Computed values

With PBE+U, we obtain for Sr3Ir2NiO9 (P63/mmc) a conventional cell volume of 390.6 Å³ and a number of atoms in the cell of 30.